r²SCAN+rVV10 gives Hf₃Zn₂Ga₁₀Al in C2 a unit cell volume (Z = 2) of 531.5 Å³.